r2SCAN+rVV10 gives C₁₂H₁₈Br₂ [No. 14] a valence-band separation E_v1 − E_v2 of 0.00 eV. r2SCAN gives SrTiO₃ [No. 11] a valence-band separation E_v1 − E_v2 of 0.04 eV. r2SCAN predicts that Rb₃TlV₂O₈ [No. 164] has a valence-band separation E_v1 − E_v2 of 0.00 eV. r2SCAN+rVV10 gives CsCaDyCl6 [P312] a valence-band separation E_v1 − E_v2 of 0.00 eV.